| compound | symmetry | method | ρ × λ (worst axis) [×10⁻¹⁶ Ω m²] |
|---|---|---|---|
| Sr-Cu-Ga compound Sr₃CuGa₃ | C2/m, No. 12 | DFT-r2SCAN | 65.5 |